Simulation summary

## antiperovskite Ca3BiN, hole-type charge carriers
HSE06 with spin–orbit coupling results
Seebeck coefficient S at T = 900 K and doping concentration 1e+18 cm⁻³: 328 μV K⁻¹
Seebeck coefficient S at T = 900 K and doping concentration 1e+19 cm⁻³: 274 μV K⁻¹
Seebeck coefficient S at T = 900 K and doping concentration 1e+20 cm⁻³: 118 μV K⁻¹